With DFT (r2SCAN), we obtain for Zr2Ca2BaO7 in Imm2, no. 44 (remark: without LO-TO splitting) an ω_max(Γ) of 750 1/cm. With SevenNet-l3i5 (machine-learned potential), we obtain for Mn2Ni3Co in P2/m, no. 10 (at the lattice parameters of CoNi3Al2) (remark: without LO-TO splitting) an ω_max(Γ) of 303 1/cm.